1. copper indium telluride (CuInTe2) (space group Pmn21), (100) facet, 4.4 Å film: LDA (remark: doubtful: it includes the strain energy of another functional's geometry) surface energy 0.4 J/m²